DFT results

## orthorhombic Co₃NiAl₆ (#38)
HISS results
remark: another spin order may be lower
net moment: 3.07 μB/formula unit

## monoclinic LiCa₆Ni₃O₁₂ (#5)
DFT-r2SCAN results
magnetic moment: 1.00 μB/formula unit

## Fe5CoB2 (Pmmm)
DFT-r2SCAN results
magnetic moment: 14.6 μB/formula unit

## tetragonal LaSb₂Te₅ (#129)
optB86b-vdW results
net magnetic moment: 0.00 μB/formula unit

## MgBeSi2As4 (I-4)
DFT-r2SCAN results
net moment per formula unit: 0.00 μB

## cubic Ba₄Zn₄Sn₁₉ (#217)
DFT-r2SCAN results
net moment per formula unit: 0.00 μB

## orthorhombic Cs₂AgBr₂F₂ (#64)
r²SCAN+rVV10 results
magnetic moment per formula unit: 0.00 μB

## AgPdF4 (C2/m)
DFT-r2SCAN results
net moment: 0.00 μB/formula unit

## tetragonal Ni₁₂In₂AlGa (#139)
DFT-PBEsol results
remark: another spin order may be lower
magnetic moment per formula unit: 2.68 μB

## Ni15OsIr2Zn2 (R-3m)
DFT-r2SCAN results
magnetic moment: 11.81 μB per formula unit

## trigonal YVZr₂ (#156)
DFT-PBE results
remark: another spin order may be lower
magnetic moment per formula unit: 1.60 μB

## tetragonal Ba₂LuHO₃ (#129)
r²SCAN+rVV10 results
magnetic moment: 0.00 μB/formula unit

## Sr7Ru12O36(O2)2 (P1)
DFT-r2SCAN results
net magnetic moment per f.u.: 0.00 Bohr magnetons

## orthorhombic WCrNi₆ (#25)
DFT-HSE06 results
magnetic moment per formula unit: 0.00 μB

## monoclinic Li₂ZnSiO₄ (#7)
DFT-r2SCAN results
magnetic moment: 0.00 μB per formula unit

## orthorhombic CuCoNiO₄ (#62)
DFT-r2SCAN results
remark: another spin order may be lower
magnetic moment: 1.99 μB per formula unit

## rhombohedral CaMnSSe (#160)
AM05 results
remark: not the ground state
total spin moment: 5.00 μB/formula unit

## CuTh2Te6 (Pm)
DFT (LDA) results
total spin moment: 0.00 μB per formula unit

## trigonal K₂Ti₂Sn₂O₇ (#164)
DFT-r2SCAN results
magnetic moment per formula unit: 0.00 μB

## monoclinic LiFeSe₂O₈ (#12)
PBE+U results
remark: other calculations of this phase find no net moment
total magnetic moment: 5.00 μB/formula unit

## orthorhombic CoFe (#62)
DFT-PBEsol results
remark: another spin order may be lower
total moment μ_tot: 4.07 μB per formula unit

## Mo8Co (I4/mmm)
DFT-PBEsol results
remark: another spin order may be lower
net magnetic moment per f.u.: 2.30 Bohr magnetons

## tetragonal Tl₂PtBr₄ (#139)
rev-vdW-DF2 results
total magnetic moment: 0.00 μB/formula unit

## rhombohedral Na₄CePu₃S₈ (#166)
DFT-r2SCAN results
total spin moment per formula unit: 16.0 μB

## Zr2SBr2 (R-3m)
DFT-PBE results
total magnetic moment per formula unit: 0.00 μB

## tetragonal Fe₂OSeI₂ (#99)
DFT-r2SCAN results
remark: another spin order may be lower
net magnetic moment: 5.30 μB per formula unit

## trigonal V₃Co₂NiSi₃ (#156)
DFT-PBEsol results
total magnetic moment per formula unit: 0.00 μB

## monoclinic Fe₅Ga (#12)
DFT-PBEsol results
total spin moment: 10.93 μB per formula unit

## MnSiF6 (R-3)
PBE+U results
magnetic moment: 0.00 μB per formula unit

## monoclinic Cs₅V₃F₁₁ (#12)
r²SCAN+U results
net moment per formula unit: 0.00 μB

## rhombohedral NbReO₆ (#146)
vdW-DF-cx results
net magnetic moment per f.u.: 0.00 Bohr magnetons

## ReTc3O (P-3m1)
DFT-r2SCAN results
total moment μ_tot: 0.00 μB per formula unit